Calculated properties

crystal	symmetry	system	method	computed VBM–CBM gap [eV]
rhombohedral Ti3PtC	R-3c	-	r²SCAN	0.00
perovskite LuGaO3	Pnma	(100) slab, 5.5 Å film	HISS	4.81
rhombohedral Na8SnO6	R-3	-	G0W0 with spin-orbit coupling	4.48
orthorhombic ScCoAgZn	Imm2	-	HSE12s	0.00
cubic LuCu6O8I	Fm-3m	-	HSE06	0.00
tetragonal Ba6ZrO8	I4/mmm	-	HSE06	3.49
orthorhombic LiAlTiO4	Imma	-	r²SCAN	3.10
wolframite InTaO4	-	-	DD-r²SCANH	6.20